[Boltzmann equation in the hybrid HSE06] AgZnInTe₃ (Cm): HSE06 BTE fraction of phonon thermal conductivity arising from intermode tunneling at 300 K = 2.05 %, κL anisotropy (max/min) at 300 K from the HSE06 phonon BTE = 1.23, HSE06-BTE phonon thermal conductivity at 300 K, minimised over all directions = 2.66 W/mK, average phonon linewidth as a percentage of frequency at 300 K from a BTE calculation at the HSE06 level = 2.28 %, orientation-averaged phonon thermal conductivity at 300 K calculated with the HSE06 hybrid functional = 3 W/mK